Compound & Space group & Theory & Volume of the unit cell [Å³] & Number of formula units Z \\
\hline
Zn₂Cd₂SSe₂Te & Amm2 & DFT-PBEsol & 411.4 & 2 \\